With r2SCAN meta-GGA, we obtain for LaRh3P2 in C2/m a worst-axis resistivity scaling figure of merit ρ0 × λ of 70.7 ×10⁻¹⁶ Ω m².
With r2SCAN meta-GGA, we obtain for CoNiCuAl3 in P3m1 (-1.6% biaxial strain in the (11-20) plane) an electronic density of states near the Fermi level (within about 0.2 eV) of 0.394 states/eV per atom, a Drude plasma energy ħω_p averaged over directions of 5.025 eV, a direction-averaged ρλ of 12.02 10⁻¹⁶ Ω m², an E_strain of 7.020 meV/atom and an average of the two in-plane principal stresses (tension taken as positive) of -6.040 GPa.
Calculations on CrNb2O6 in P42/mnm with an independent-particle absorption spectrum (r2SCAN, shifted to HSE06's gap) (remark: by direct transitions alone, 0.35 eV above the indirect gap) yield an optical absorption edge taken at α = 1 μm⁻¹ of 1.28 eV.
Calculations on NiCu15 in P-6m2 with DFT (PBEsol) yield an atomic volume of 11.3 Å³ per atom.
With r2SCAN+rVV10, we obtain for Rb2BaUSe4 in P2/m an atomic volume of 34.4 Å³ per atom.
Calculations on stannite Cu2ZnSiS4 in I-42m with r2SCAN meta-GGA yield a phonon contribution to the Helmholtz free energy (T = 50 K) of 44 meV/atom, a phonon contribution to the Helmholtz free energy (T = 100 K) of 41 meV/atom, a phonon contribution to the Helmholtz free energy (T = 200 K) of 26 meV/atom, a phonon contribution to the Helmholtz free energy (T = 298 K) of 2 meV/atom, a phonon contribution to the Helmholtz free energy (T = 600 K) of -114 meV/atom and a phonon contribution to the Helmholtz free energy (T = 1000 K) of -324 meV/atom.
With r2SCAN meta-GGA, we obtain for YSc2Zn6 in P6/mmm a worst-axis resistivity scaling figure of merit ρ0 × λ of 16.0 ×10⁻¹⁶ Ω m².
Calculations on the CdTe/MgTe0.9375S0.0625 interface on CdTe(001) with HSE06 + SOC yield a conduction-band edge of MgTe0.9375S0.0625 above that of CdTe of 0.900 eV, a valence-band edge of CdTe above that of MgTe0.9375S0.0625 of 0.647 eV, a calculated band gap of CdTe of 1.266 eV and a calculated band gap of MgTe0.9375S0.0625 of 2.813 eV.
With HSE06 hybrid DFT, we obtain for V4ZnC2As in P-6m2 (+1.5% uniaxial strain along [11-20], other dimensions held) a calculated band-gap energy of 0.00 eV.
Calculations on the (201) surface of ZrRhCu2 in Pmmn with r2SCAN+rVV10 yield a workfunction of 4.42 eV.
With r2SCAN+rVV10, we obtain for ZrTiSe4 in P2/m a wavelength of the reflectance dip of 430 nm and a R_min at the reflectivity dip of 25 %.
Calculations on an interstitial lithium atom (Li_i) in t-Te with HSE06 hybrid DFT yield a (+1/0) thermodynamic transition level below the conduction band edge of 0.00 eV.